Simulation summary

1. SrMg₂Ag₂Sn₂ (R3̄m): r2SCAN cell volume (hexagonal axes, 21 atoms) 511.1 Å³, volume per atom 24.34 Å³
2. CrB-type ZrSi: PET-OMAD-S (machine-learned potential) cell volume 138.3 Å³, number of atoms in the cell 8
3. PbTi₂SnW₂O₁₂ (P1): r2SCAN cell volume (Z = 1) 222.5 Å³
4. LaMnC2 (P41): PET-OMat-S (machine-learned potential) cell volume 226.3 Å³, number of atoms in the cell 16, volume per atom 14.14 Å³